| Compound | Symmetry | Functional | Cell volume (20 atoms) [Å³] |
|---|---|---|---|
| monoclinic NbAlCa$_2$O$_6$ | P2$_1$/c | r²SCAN+D3(BJ) | 219.1 |